Computed values

Compound	Space group	Method	Remark	Result
KHS	R3m	r²SCAN+SOC	-	unit-cell volume (hexagonal axes, 9 atoms) 208.1 Å³
trigonal Te	-	PBEsol	-	volume of the unit cell (3 atoms) 96.08 Å³
MnSeO4	Cmcm	PBEsol	not the ground state	unit-cell volume 312.4 Å³; number of atoms in the cell 24; volume per atom 13.02 Å³
LaRh2Sn2	P4/nmm	PBEsol	-	unit cell volume 213.2 Å³; number of atoms in the cell 10
Ba2IrO6	Fm-3m	r²SCAN	-	unit-cell volume 545.5 Å³; number of formula units Z 4
CaY5CoI10	P1	r²SCAN+U+rVV10	-	unit cell volume 620.7 Å³; number of formula units Z 1
LaGaO3	Pm-3m	BEEF-vdW	-	volume of the unit cell 60.53 Å³; number of formula units Z 1
Nd2NiPdO5	P2/m	r²SCAN	-	conventional cell volume (18 atoms) 234.0 Å³
CaMgNi3B	P6/mmm	r²SCAN+rVV10	-	unit-cell volume 163.8 Å³; number of formula units Z 2; volume per atom 13.65 Å³
Ti2Ta2CoRu3Al8	Fmm2	PET-OMat-S (machine-learned potential)	-	cell volume V (64 atoms) 998.5 Å³
Ba4PIBr4	Cm	PBEsol	-	unit cell volume 790.1 Å³; number of formula units Z 2; volume per atom 39.51 Å³
La2Ni3Ge	P-6m2	r²SCAN	-	unit cell volume 120.7 Å³; number of formula units Z 1
PrAg8Al4	I4/mmm	r²SCAN	-	unit cell volume 465.9 Å³; number of atoms in the cell 26
Cs2PbCl4	C2/m	PET-OMat-S (machine-learned potential)	-	cell volume (14 atoms) 523.3 Å³; volume per atom 37.38 Å³
NaOH	Cmc21	PBEsol	-	volume of the unit cell (12 atoms) 113.6 Å³
TaCoNiAl	F-43m	BLYP	-	unit-cell volume 219.6 Å³; number of formula units Z 4